{"formula": "HgZn7Se4S4", "sg": "P-42m", "xc": "DFT (r2SCAN)", "cell volume V [Å³]": 349.3, "number of atoms in the cell": 16}
{"formula": "GaInS₃", "sg": "R3m", "xc": "r2SCAN+rVV10", "cell volume V (hexagonal axes) [Å³]": 329.5, "number of atoms in the cell": 15}
{"formula": "CrTa₂S₆", "sg": "P-31m", "xc": "r2SCAN+D3(BJ)", "cell volume V (Z = 1) [Å³]": 173.7}
{"formula": "NaInO2", "sg": "R-3m", "xc": "BLYP", "cell volume V (hexagonal axes, Z = 3) [Å³]": 159.6}
{"formula": "In₄AuCu", "sg": "P4/mmm", "xc": "optB88-vdW", "cell volume V (6 atoms) [Å³]": 140.2}
{"formula": "Pt₃NiSc₄Sb₄", "sg": "P-43m", "xc": "DFT (PBEsol)", "cell volume V [Å³]": 244.2, "number of formula units Z": 1}
{"formula": "CuPdRhSc", "sg": "Pmmm", "xc": "DFT (r2SCAN)", "cell volume V [Å³]": 58.51, "number of formula units Z": 1}
{"formula": "CuAgCs₂O₄", "sg": "Amm2", "xc": "DFT (r2SCAN)", "cell volume V [Å³]": 371.0, "number of atoms in the cell": 16}
{"formula": "antifluorite Li₂Se", "xc": "DFT (PBEsol)", "cell volume V (Z = 4) [Å³]": 210.3}
{"formula": "Ni₂Ru₃GeSi₄", "sg": "Amm2", "xc": "DFT (r2SCAN)", "cell volume V (20 atoms) [Å³]": 243.4}
{"formula": "AlIn₂La₃", "sg": "P-3m1", "xc": "optPBE-vdW", "cell volume V (Z = 1) [Å³]": 181.3}
{"formula": "SnHgRb₂Te₄", "sg": "I-42m", "xc": "DFT (PBEsol)", "cell volume V (16 atoms) [Å³]": 563.4}
{"formula": "zinc-blende GaP", "sg": "F-43m", "xc": "DFT (r2SCAN)", "cell volume V [Å³]": 162.0, "number of atoms in the cell": 8}
{"formula": "Pd₈N", "sg": "Fm-3m", "xc": "DFT (r2SCAN)", "cell volume V [Å³]": 511.9, "number of formula units Z": 4, "volume per atom [Å³]": 14.22}
{"formula": "Au3AsS3", "sg": "R3c", "xc": "DFT (r2SCAN)", "cell volume V (hexagonal axes) [Å³]": 932.4, "number of atoms in the cell": 42, "volume per atom [Å³]": 22.20}
{"formula": "Ir₃ZnSr₄O₁₂", "sg": "P-1", "xc": "DFT (r2SCAN)", "cell volume V (20 atoms) [Å³]": 246.0, "volume per atom [Å³]": 12.30}